Computed values

When CoTeO4 (#14) (for T = 300 K) is calculated with r2SCAN+U, the median mean free path of heat carriers is 48 nm, the median speed of heat-carrying phonons is 3.6 km/s and the median lifetime of the phonons responsible for heat conduction is 13 ps.

When ZnMnTe2 (P-4m2) (at 300 K) is calculated with r2SCAN+rVV10, the median mean free path of heat carriers is 210 nm, the median speed of heat-carrying phonons is 1.8 km/s and the median lifetime of the phonons responsible for heat conduction is 110 ps.

We ran r2SCAN on BaCuMgF7 (#14) (for T = 600 K) and found that its median mean free path of heat carriers is 13 nm, its median speed of heat-carrying phonons is 2.6 km/s and its median lifetime of the phonons responsible for heat conduction is 4.6 ps.

We ran r2SCAN on AgCrZrS4 (#74) (for T = 600 K) and found that its median mean free path of heat carriers is 9.8 nm, its median speed of heat-carrying phonons is 2.3 km/s and its median lifetime of the phonons responsible for heat conduction is 4.6 ps.

We ran r2SCAN+U on MgFeIrO6 (P-31c) (at 600 K) and found that its median mean free path of heat carriers is 16 nm, its median speed of heat-carrying phonons is 3.1 km/s and its median lifetime of the phonons responsible for heat conduction is 3.7 ps.

When La2ScRhO6 (#14) (for T = 600 K) is calculated with r2SCAN, the median mean free path of heat carriers is 27 nm, the median speed of heat-carrying phonons is 3.1 km/s and the median lifetime of the phonons responsible for heat conduction is 7.6 ps.

We ran r2SCAN on KCr3Se3 (#176) (for T = 300 K) and found that its median mean free path of heat carriers is 12 nm, its median speed of heat-carrying phonons is 1.8 km/s and its median lifetime of the phonons responsible for heat conduction is 6.0 ps.

We ran r2SCAN on CoSb2-type IrN2 (for T = 600 K) and found that its median mean free path of heat carriers is 110 nm, its median speed of heat-carrying phonons is 3.6 km/s and its median lifetime of the phonons responsible for heat conduction is 26 ps.

We ran r2SCAN on KLiYF5 (#14) (for T = 300 K) and found that its median mean free path of heat carriers is 13 nm, its median speed of heat-carrying phonons is 2.6 km/s and its median lifetime of the phonons responsible for heat conduction is 4.4 ps.

We ran r2SCAN+U on beta-VO(SO4) (Pnma) (at 300 K) and found that its median mean free path of heat carriers is 13 nm, its median speed of heat-carrying phonons is 3.3 km/s and its median lifetime of the phonons responsible for heat conduction is 3.6 ps.

When matlockite-type BaIF (#129) (for T = 600 K) is calculated with r2SCAN+rVV10, the median mean free path of heat carriers is 4.7 nm, the median speed of heat-carrying phonons is 1.7 km/s and the median lifetime of the phonons responsible for heat conduction is 2.8 ps.

When Mg2InSbN4 (Pmn21) (at 600 K) is calculated with r2SCAN, the median mean free path of heat carriers is 120 nm, the median speed of heat-carrying phonons is 3.2 km/s and the median lifetime of the phonons responsible for heat conduction is 34 ps.

We ran r2SCAN on wollastonite (CaSiO3) (P-1) (at 300 K) and found that its median mean free path of heat carriers is 39 nm, its median speed of heat-carrying phonons is 3.9 km/s and its median lifetime of the phonons responsible for heat conduction is 7.9 ps.

When Mg6HfO8 (#225) (for T = 600 K) is calculated with r2SCAN, the median mean free path of heat carriers is 21 nm, the median speed of heat-carrying phonons is 4.1 km/s and the median lifetime of the phonons responsible for heat conduction is 3.9 ps.

We ran r2SCAN on fluorite-type SrF2 (for T = 300 K) and found that its median mean free path of heat carriers is 21 nm, its median speed of heat-carrying phonons is 2.8 km/s and its median lifetime of the phonons responsible for heat conduction is 7.3 ps.

We ran r2SCAN on MgGe(PO4)2 (#12) (for T = 300 K) and found that its median mean free path of heat carriers is 29 nm, its median speed of heat-carrying phonons is 4.2 km/s and its median lifetime of the phonons responsible for heat conduction is 6.4 ps.